Computed values

Calculations on Ge3S8Se3W4 in P3, No. 143 with r2SCAN+D4 yield an atomic volume of 22.3 A^3/atom.